Calculated properties

r2SCAN+rVV10 predicts that Ca2VO3 (P-3m1) has a magnetic moment per formula unit of 0.00 μB.

revPBE predicts that the iron nickel oxide FeNiO2 (C2/m) has a magnetic moment per formula unit of 0.00 μB.

DFT (r2SCAN) predicts that K2Au3 intermetallic (Immm) has a magnetic moment per formula unit of 0.00 μB.

r2SCAN+rVV10 predicts that ZnAl2SeS3 (Pnma) has a magnetic moment per formula unit of 0.00 μB.

r2SCAN+U predicts that the cerium uranium oxide CeU4O10 (R-3m) has a magnetic moment per formula unit of 8.00 μB.

DFT (LDA) gives MnAl intermetallic (P4/mmm) (remark: other calculations of this phase find no net moment) a magnetic moment per formula unit of 2.15 μB.

r2SCAN+rVV10 gives the zinc beryllium rhenium nitride ZnBe3ReN5 (Cc) a magnetic moment per formula unit of 0.00 μB.

r2SCAN+rVV10 predicts that Nd4Ge2SeS (I-4m2) (remark: 4f moments left out) has a magnetic moment per formula unit of 0.00 μB.

DFT (r2SCAN) predicts that AuBe intermetallic (Pm-3m) has a magnetic moment per formula unit of 0.00 μB.

DFT (LDA) gives ε-Co3N (remark: other calculations of this phase find no net moment) a magnetic moment per formula unit of 2.26 μB.

r2SCANh predicts that Zn2Te3O8 (C2/c) has a magnetic moment per formula unit of 0.00 μB.

r2SCAN+U predicts that BaNi2(PO4)2 (R-3) has a magnetic moment per formula unit of 0.00 μB.

rev-vdW-DF2 gives Zr8Mo15O60(SO4) (Cm) a magnetic moment per formula unit of 0.00 μB.

DFT-PBEsol predicts that the palladium silicide Pd3Si (R-3c) has a magnetic moment per formula unit of 0.00 μB.

r2SCAN+rVV10 predicts that MnCrO3(OH) (P2_1) has a magnetic moment per formula unit of 0.00 μB.

r2SCAN+rVV10 predicts that cubic HgF2 has a magnetic moment per formula unit of 0.00 μB.